DFT results

1. La2Te5O13 (space group P-1): r2SCAN+rVV10 shifted to the HSE06 gap 589 nm refractive index for polarization 44° off the c-axis 2.06, refractive index at 589 nm in a direction 20° from the b axis 2.09, principal refractive index at 589 nm (37° from a) 2.15
2. USe2Br2 (space group P-1): r2SCAN+rVV10 shifted to the HSE06 gap 589 nm refractive index for polarization 13° off the c-axis 2.28, principal refractive index at 589 nm (42° from a) 2.47, refractive index at 589 nm in a direction 15° from the b axis 2.48
3. MnSb2Te4 (space group C2/m): r2SCAN+rVV10 shifted to the HSE06 gap 589 nm refractive index for polarization 41° off the c-axis 4.60, n (E ∥ b, λ = 589 nm) 5.57, principal refractive index at 589 nm (15° from a) 5.73
4. Na3ScPu2S6 (space group C2/m): r2SCAN shifted to the HSE06 gap refractive index at 589 nm normal to the ab plane 2.18, refractive index along the a axis at 589 nm 2.50, n (E ∥ b, λ = 589 nm) 2.55
5. triclinic C15H11Cl2NOS (space group #2): r2SCAN+rVV10 shifted to the HSE06 gap refractive index at 589 nm in a direction 29° from the b axis 1.78, 589 nm refractive index for polarization 19° off the c-axis 1.89, principal refractive index at 589 nm (56° from a) 2.00
6. monoclinic Na3Y2ScO6 (space group #12): r2SCAN shifted to the HSE06 gap refractive index at 589 nm normal to the ab plane 1.77, refractive index along the a axis at 589 nm 1.87, n (E ∥ b, λ = 589 nm) 1.87
7. orthorhombic MnWN2 (space group #57): r2SCAN shifted to the HSE06 gap refractive index along the a axis at 589 nm 4.79, n (E ∥ b, λ = 589 nm) 4.48, nc(589 nm) 4.35
8. rhombohedral ZnIn2SnF6 (space group #148): r2SCAN shifted to the HSE06 gap real part of the refractive index at 589 nm with the electric field perpendicular to c 2.09, nc(589 nm) 3.11
9. Rb2NaPdF6 (space group I4/mmm): r2SCAN shifted to the HSE06 gap real part of the refractive index at 589 nm with the electric field perpendicular to c 1.59, nc(589 nm) 1.57
10. orthorhombic LaGd3V4O16 (space group #21): r2SCAN shifted to the HSE06 gap refractive index along the a axis at 589 nm 2.20, n (E ∥ b, λ = 589 nm) 2.03, nc(589 nm) 2.03
11. monoclinic C10H12IN3O6S (space group #11): r2SCAN+rVV10 shifted to the HSE06 gap n (E ∥ b, λ = 589 nm) 1.64, principal refractive index at 589 nm (36° from a) 1.96, 589 nm refractive index for polarization 18° off the c-axis 2.15
12. monoclinic K2CdP2O6 (space group #12): r2SCAN shifted to the HSE06 gap refractive index at 589 nm nearly normal to the bc plane 1.70, n (E ∥ b, λ = 589 nm) 1.70, 589 nm refractive index for polarization 7° off the c-axis 1.72